At the PET-MAD-S 1.6 (machine-learned potential) level, PbSi3 in P-6m2 shows a lowest optical-branch frequency at the BZ center (negative for an imaginary mode) of 34.72 cm-1. According to PET-MAD-S 1.6 (machine-learned potential), Ca2FeCo3Si2P2 in C2 (-2.4% biaxial strain in the (001) plane) has a lowest optical-branch frequency at the BZ center (negative for an imaginary mode) of 170.8 cm-1. According to HSE, La2AuGe in Fm-3m has a lowest optical-branch frequency at the BZ center (negative for an imaginary mode) of 39.09 cm-1. According to GGA-PBEsol, Na2BiInTe4 in P2/m has a lowest optical-branch frequency at the BZ center (negative for an imaginary mode) of 31.80 cm-1. At the GGA-PBEsol level, W8Hg in I4/mmm shows a lowest optical-branch frequency at the BZ center (negative for an imaginary mode) of 63.31 cm-1. According to PET-MAD-S 1.6 (machine-learned potential), AuCuIn2O4 in P-6m2 has a lowest optical-branch frequency at the BZ center (negative for an imaginary mode) of 32.45 cm-1, a Tr(κL)/3 at 300 K of 13.04 W/m·K, a lattice thermal conductivity perpendicular to the c axis at 300 K of 13.64 W/m·K, a lattice thermal conductivity in the c direction at 300 K of 11.85 W/m·K and an average lattice thermal conductivity of the isotopically pure crystal at 300 K of 13.13 W/m·K. According to PET-OMAD-S (machine-learned potential), Pb6SSe5 in C2/m has a lowest optical-branch frequency at the BZ center (negative for an imaginary mode) of 35.67 cm-1. According to r²SCAN, BaGeAs2O8 in C2/m (-2% biaxial strain in the (001) plane) has a lowest optical-branch frequency at the BZ center (negative for an imaginary mode) of 75.09 cm-1, a relative permittivity εr (electronic contribution, averaged over directions) of 3.132 and a mean long-wavelength refractive index of 1.770. At the GGA-PBEsol level, ordered Cd0.4Zn0.6S in R3m shows a lowest optical-branch frequency at the BZ center (negative for an imaginary mode) of 32.67 cm-1, a Tr(κL)/3 at 300 K of 7.727 W/m·K, a lattice thermal conductivity perpendicular to the c axis at 300 K of 8.918 W/m·K and an average lattice thermal conductivity of the isotopically pure crystal at 300 K of 8.028 W/m·K. At the r²SCAN level, Fe3Rh4Ge in P4/mmm (at 8 GPa) shows a lowest optical-branch frequency at the BZ center (negative for an imaginary mode) of 103.0 cm-1. According to GGA-PBEsol, SrLiSF in P4/nmm has a lowest optical-branch frequency at the BZ center (negative for an imaginary mode) of 106.8 cm-1, a relative permittivity εr (electronic contribution, averaged over directions) of 3.839, a mean long-wavelength refractive index of 1.959 and a birefringence (ne − no) of -0.093. At the HSEsol level, HfNi2Si2 in I4/mmm shows a lowest optical-branch frequency at the BZ center (negative for an imaginary mode) of 146.6 cm-1. At the GGA-PBEsol level, TaRhCo4 in F-43m shows a lowest optical-branch frequency at the BZ center (negative for an imaginary mode) of 104.6 cm-1. According to PET-OMAD-S (machine-learned potential), Ga3B2P3Sb2 in R3m (+1% biaxial strain in the (0001) plane) has a lowest optical-branch frequency at the BZ center (negative for an imaginary mode) of 36.41 cm-1. According to r²SCAN, Cs3Ag3Sb2 in R-3m has a lowest optical-branch frequency at the BZ center (negative for an imaginary mode) of 26.25 cm-1, a relative permittivity εr (electronic contribution, averaged over directions) of 6.476 and a mean long-wavelength refractive index of 2.545. According to rVV10, Sn2HfF8 in C2/m has a lowest optical-branch frequency at the BZ center (negative for an imaginary mode) of 60.95 cm-1.